Computed values

crystal & symmetry & system & theory & remark & result \\
\hline
monoclinic ScPd₄Sn & C2/m & - & r2SCAN & - & reflectance (450 nm) 46 %; reflectance (550 nm) 45 %; reflectance (633 nm) 48 %; reflectance (650 nm) 49 % \\
tetragonal In₂SnTe & I4̄2d & - & PBEsol & without LO-TO splitting & top optical phonon 191 cm⁻¹ \\
Hf7TiO16 & P1 & interstitial O & r2SCAN with HSE06 band edges & further charges may be stable & transition level above valence band (+1/0) 1.24 eV; transition level below conduction band (+1/0) 3.51 eV; transition level above valence band (0/-2) 1.97 eV; transition level below conduction band (0/-2) 2.78 eV \\
monoclinic SbAs₃Se₆(001) surface & P2₁/m & - & r2SCAN+rVV10 & - & surface energy 0.20 J/m² \\
tetragonal Ta₅Mo₄Co & P4/mmm & - & r2SCAN & - & unscreened plasma energy of free electrons 5.48 eV; least unscreened plasma energy over polarisations 4.13 eV; lowest plasmon 23.92 eV; plasmonic quality −ε1/ε2 at 633 nm 0.03; sunlight absorbed by an opaque piece 36 %; daylight through a 10 nm film 22 % \\
tetragonal CsLiZnTe₂ & I4̄m2 & - & r2SCAN & - & hole mass (harmonic mean over directions) 0.506 m_e; shear modulus (Hill average) 14.66 GPa; Young's modulus (Hill average) 36.13 GPa; elastic constant C11 50.81 GPa; elastic constant C12 8.04 GPa \\
Na14Cd2O9 & P-3 & at 300 K & r2SCAN & - & frequency below which heat is carried (50%) 46 cm-1; frequency below which heat is carried (90%) 110 cm-1 \\
rhombohedral GaAlNP & R3m & - & r2SCAN & without LO-TO splitting & top optical phonon 694 cm⁻¹ \\
orthorhombic RbTlS & Pnma & - & r2SCAN+rVV10 & - & electron mass (along a) 0.27 m_e; electron mass (along b) 0.94 m_e; electron mass (along c) 6.6 m_e \\
tetragonal NaCd₂InTe₄ & I4̄2m & - & DD-RSH-CAM with spin-orbit coupling & - & calculated band gap 1.97 eV \\
triclinic C₂₂H₁₅NOS & P1̄ & - & r2SCAN+rVV10 & - & distance to the next valence band 0.07 eV \\
PdAu15 & P-6m2 & - & r2SCAN & - & highest mode slope 2.4 cm-1/GPa; highest mode Gruneisen parameter 2.40; least Gruneisen parameter of modes from 50 cm-1 1.6; bulk modulus 150 GPa \\
cubic TiCo₂Be & Fm3̄m & - & r2SCAN & - & bulk modulus 209 GPa \\
Tc7SiO24 & R-3 & - & r2SCAN & - & calculated band gap 0.00 eV \\
orthorhombic Y₃NbO₇ & C222₁ & - & r2SCAN & - & elastic constant (C44) 101 GPa; elastic constant (C55) 95.3 GPa; elastic constant (C66) 67.8 GPa \\
triclinic NaTl₂CuF₈ & P1̄ & - & r2SCAN+U & - & mean Bader charge (Na) 0.91 e; mean Bader charge (Tl) 1.72 e; mean Bader charge (Cu) 1.39 e; mean Bader charge (F) -0.72 e \\
monoclinic MgCdTeS & Pm & - & B1WC & - & calculated smallest direct gap 2.003 eV \\
trigonal LaMnCrO₆ & P3̄1c & - & r2SCAN + spin-orbit coupling & - & spin magnetisation 0.42 T \\
triclinic C₂₀H₂₀F₄N₈O₁₀ & P1̄ & - & r2SCAN+rVV10 & - & electrons per atom (filled shells, N 2p) 3.6; band centre from the valence band top (filled shells, N 2p) -6.06 eV; electrons per atom (filled shells, F 2p) 5.2; band centre from the valence band top (filled shells, F 2p) -6.00 eV \\
tetragonal BaLaCuO₄ & I4mm & (001) in-plane biaxial strain of +2% & r2SCAN & - & lowest optical phonon at the zone centre (negative if imaginary) 88.46 cm⁻¹ \\
tetragonal CaMnFeF₆ & P4₂nm & at 300 kelvin & r2SCAN+U & - & lattice thermal conductivity (a) 3.2 W/(m K); lattice thermal conductivity (b) 3.2 W/(m K); lattice thermal conductivity (c) 4.2 W/(m K) \\
tetragonal Ho₂Cu₂In & P4/mbm & - & r2SCAN & - & electrons per atom (filled shells, Ho 5d) 2.2; band centre from the Fermi level (filled shells, Ho 5d) -2.19 eV; electrons per atom (filled shells, Cu 3d) 9.7; band centre from the Fermi level (filled shells, Cu 3d) -3.41 eV; electrons per atom (filled shells, In 5s) 1.2; band centre from the Fermi level (filled shells, In 5s) -5.81 eV \\
orthorhombic NbCoGe & Pnma & +1.5% [001] uniaxial strain & vdW-DF2 & - & density of states within about 0.4 eV of the Fermi level 0.634 states/eV per atom \\
monoclinic LiYb₂OsO₆ & P2₁/c & - & r2SCAN & - & calculated band gap 0.15 eV \\
RbScGeCl6 & P312 & (11-20) surface, 6.7 Å film & HSE06 & - & calculated band gap 4.79 eV \\
Cr2IrC & R3m & - & r2SCAN & - & nearest neighbours (Cr–C) 1.93 Å; nearest neighbours (Cr–Ir) 2.63 Å \\
tetragonal LaMg₂Zn₄ & I4/mmm & - & r2SCAN & elastically unstable & density 5.50 g/cm³ \\
orthorhombic SrTb₂S₄ & Pnma & at 300 kelvin & r2SCAN & - & lattice thermal conductivity 2.1 W/(m K); isotopically pure lattice thermal conductivity 2.1 W/(m K); lattice thermal conductivity in 100 nm grains 1.5 W/(m K); lattice thermal diffusivity 1.4 mm²/s; isochoric heat capacity 1.56 MJ/(m³ K); heat capacity weighted anharmonic linewidth percent of frequency 2.3 \\
orthorhombic Co₅Ni₆Pt & Cmmm & - & r2SCAN & - & plasma frequency 5.82 eV; rms Fermi velocity 4.59 ×10⁵ m/s; resistivity times mean free path 9.24 ×10⁻¹⁶ Ω m²; lowest plasma frequency 5.70 eV; highest plasma frequency 5.89 eV; resistivity times mean free path along best axis 8.95 ×10⁻¹⁶ Ω m² \\
tetragonal La₂Zn₃InGa₄ & P4̄m2 & - & r2SCAN & - & shear modulus 42.2 GPa; Young's modulus 107 GPa; Poisson ratio 0.27; density 7.06 g/cm³; hydrostatic bulk modulus 76.0 GPa; universal anisotropy index 0.23 \\
orthorhombic Mg₈CuIn₂ & Immm & - & r2SCAN & - & nearest neighbours (Mg–Cu) 2.58 Å; nearest neighbours (Mg–In) 3.00 Å; nearest neighbours (Mg–Mg) 3.06 Å \\
orthorhombic ordered Pd₂Sb₀.₅As₀.₅ & Cmc2₁ & - & r2SCAN & - & quadrupole coupling size (As) 54.6 MHz; highest NQR line (As) 28.7 MHz \\